| Formula | Space group | Theory | Cobalt orbital moment m_orb for S ∥ a [μ_B] |
|---|---|---|---|
| Co2Mn | I4/mmm | r2SCAN+SOC | 0.064 |